Calculations on Ti2NbSi [I-4] (pair: Nb Ti) with PET-MAD, in a cluster expansion on structures that the potential relaxed and DFT didn't yield a disordering temperature by a learned potential's cluster expansion of 512 K, a temperature of full disorder by a learned potential's cluster expansion of 3173 K, a share of antisites at 1000 K by a learned potential's cluster expansion of 44.9 % and an ordering energy by a learned potential's cluster expansion of 22 meV per atom.